Simulation summary

compound & symmetry & case & functional & remark & E − E(C2 order, 67% unlike pairs) [meV/atom] \\
\hline
Mg$_2$SiGeP$_2$As$_2$ & C2 & C2 order with 50% unlike pairs & PBEsol+D3(BJ) & doubtful: it includes the strain energy of another functional's geometry & 1.182 \\